Crystal	Symmetry	Case	Functional	Result
LiAgHgBr4	Imma	-	r2SCAN+rVV10	⟨q_Bader⟩(Li) 0.91 e; ⟨q_Bader⟩(Ag) 0.54 e; ⟨q_Bader⟩(Hg) 0.72 e; ⟨q_Bader⟩(Br) -0.54 e
SnPt2Se6	P-31m	-	r2SCAN+D3(BJ)	harmonic average of the effective mass of holes over crystal directions 0.557 m0
Tl5Sr3Br12	P-62m	-	r2SCAN+rVV10	formation energy -1.5 eV/atom
Sc2SiO5	P-1	-	r2SCAN	K0 141 GPa
La4SnCBi	Cmcm	-	r2SCAN	La 5d projected DOS at the Fermi level (states/eV per La atom) 0.70; La 4f projected DOS at the Fermi level (states/eV per La atom) 0.080; Sn 5s projected DOS at the Fermi level (states/eV per Sn atom) 0.007; Sn 5p projected DOS at the Fermi level (states/eV per Sn atom) 0.14; C 2p projected DOS at the Fermi level (states/eV per C atom) 0.082; Bi 6s projected DOS at the Fermi level (states/eV per Bi atom) 0.006
Ti5Ge1.5Si1.5	P63/mcm	random substitutional alloy	r2SCAN	mean atomic volume 16 Å^3/atom
Ca2TiTaO6	C2/m	-	r2SCAN+U	distance to the convex hull 8 meV atom⁻¹; mass density 5.62 g/cm³; E_form (SOC) -3.383 eV/atom
PbHfN2	P4/nmm	in the unit cell of BaHfN2	LDA	harmonic average of the effective mass of holes over crystal directions 0.319 m0
rhombohedral lanthanum oxide fluoride	-	-	r2SCAN	mn* parallel to the (001) plane 1.2 m0
Cd2SnGeP4	I-4	-	HSE06 with spin-orbit coupling where it matters, over all directions	electron effective mass 0.11 m0
LiTlPm2S4	Cmcm	-	r2SCAN+rVV10	formation energy -1.9 eV/atom
Li2GeSiS4	Fmm2	-	HISS+SOC	calculated Eg^dir 2.755 eV